Calculated properties

## W2VS5Te (P3m1)
r2SCAN+D3(BJ) results
cell volume: 169.8 Å³
number of formula units Z: 1
volume per atom: 18.87 Å³

## NiAl2Cu5 (Pmmm)
DFT (PBEsol) results
conventional cell volume: 95.38 Å³
number of atoms in the cell: 8

## BaCdO2 (P3_121)
WC results
unit cell volume: 232.9 Å³
number of formula units Z: 3
volume per atom: 19.41 Å³

## beta-VO(SO4) (Pnma)
r2SCAN+U results
conventional cell volume: 329.6 Å³
number of formula units Z: 4

## B3As2Sb (Imm2)
DFT-LDA results
unit cell volume (Z = 2): 176.5 Å³

## CaNiSn (P4/nmm)
r2SCAN+rVV10 results
conventional cell volume (6 atoms): 132.5 Å³
volume per atom: 22.08 Å³

## Mn2Ir (Fd-3m)
r2SCAN meta-GGA results
remark: doubtful
volume of the conventional unit cell: 286.4 Å³
number of atoms in the cell: 24

## Sn3Si5 (Cm)
SCAN results
conventional cell volume: 399.8 Å³
number of formula units Z: 2

## TaSSe (P-6m2)
PBE+D3(BJ) results
unit cell volume (Z = 2): 120.8 Å³

## IrNi5 (Amm2)
DFT (PBEsol) results
unit cell volume (12 atoms): 134.1 Å³
volume per atom: 11.18 Å³

## LuFe2O4 (R-3m)
vdW-DF2 results
cell volume V (hexagonal axes): 272.2 Å³
number of formula units Z: 3

## Li2PbGa (P4/mmm)
DFT (PBE) results
conventional cell volume: 77.79 Å³
number of atoms in the cell: 4

## CsCrS2 (Immm)
PET-OMat-S (machine-learned potential) results
remark: doubtful: it relaxed to a cell whose proportions differ from the given one's by over 8%
conventional cell volume: 477.9 Å³
number of formula units Z: 4
volume per atom: 29.87 Å³

## MgAgInSn (Cm)
r2SCAN meta-GGA results
volume of the unit cell: 192.4 Å³
number of formula units Z: 2

## MgCoTi4O8 (F-43m)
MACE-MPA-0 (machine-learned potential) results
unit cell volume (56 atoms): 625.5 Å³

## La5AuGe2 (I4/mcm)
r2SCAN meta-GGA results
unit cell volume (32 atoms): 914.6 Å³
volume per atom: 28.58 Å³